First-principles data

- Zr6PtGe2 (P-62m, hexagonal): r2SCAN orbital-resolved DOS at EF for Zr 4d (eV⁻¹ per Zr atom) 1.05, orbital-resolved DOS at EF for Pt 5d (eV⁻¹ per Pt atom) 0.23, orbital-resolved DOS at EF for Ge 4s (eV⁻¹ per Ge atom) 0.008, orbital-resolved DOS at EF for Ge 4p (eV⁻¹ per Ge atom) 0.14
- ZrAs2Se (P4mm, tetragonal): r²SCAN+rVV10 main component Vzz of the EFG tensor at Zr 6.48 ×10²¹ V/m², ηQ(Zr) 0.01, Zr NQCC (absolute value) 27.6 MHz, highest Zr NQR frequency 8.27 MHz, main component Vzz of the EFG tensor at As -24.7 ×10²¹ V/m², ηQ(As) 0.01
- Sr3Pd2Cu2Ge4 (Immm, orthorhombic): r2SCAN formation energy -0.60 eV atom⁻¹
- Mg3ZrAg2 (P4/mmm, tetragonal): r2SCAN density of electronic states at εF 0.43 per eV per atom
- ordered Zr0.5Ti2.5N2 (C2/m, monoclinic): r2SCAN calculated electronic band gap 0.00 eV
- CoCuP (P4/nmm, tetragonal): r2SCAN reflectivity at 450 nm 40 %, reflectivity at 550 nm 46 %, reflectivity at 633 nm 55 %, reflectivity at 650 nm 56 %
- NiSbF (Pmmn): r2SCAN net magnetic moment μ 0.06 μB per atom
- Y4PdAg2Ga (R-3m, rhombohedral): PET-OMAD-S (machine-learned potential) modulus of rigidity (Hill average) 29.20 GPa, Hill Young's modulus EH 77.75 GPa, C11 117.9 GPa, C12 60.61 GPa, C13 51.36 GPa, C33 129.0 GPa
- ZrSiSe/WSSe monolayer (S side down): r²SCAN+rVV10 work per unit area to rigidly separate the interface 0.292 J/m^2, interlayer distance 3.366 Å, contact work function 4.915 eV, shift of the vacuum level caused by the 2D overlayer -0.643 eV
- magnesium thioindate (MgIn2S4) (Fd-3m, cubic), interstitial H (H(i)), Δμ at the growth limit of lowest defect ΔHf: r²SCAN with HSE06 band edges formation energy E_f of the defect with charge +1 for a Fermi level at the top of the valence band -0.29 eV, formation energy E_f of the defect with charge -1 for a Fermi level at the top of the valence band 4.24 eV
- ScCrC2(10-12) (P6_3/mmc, hexagonal), outermost layer C, subsurface Cr: r2SCAN outward shift δz of outer C atoms with respect to mid-slab -0.29 Å
- YZrNi2P2 (P6_3/mmc, hexagonal): r2SCAN density of electronic states at εF 0.28 per eV per atom